Simulation summary

At the r2SCAN meta-GGA level, Y₂Ga₃ (Cmcm) shows a formation energy of -0.77 eV/atom.
According to GGA-PBEsol, CuPt-ordered InAlP2 (R3m) has a formation energy of -0.37 eV/atom.
At the GGA-PBE level, La₂YSe₃Cl₃ (P6̄2m) shows a formation energy of -2.15 eV/atom.
According to GGA-PBE, VF₂ (vanadium difluoride) (Fm3̄m) has a formation energy of -2.20 eV/atom.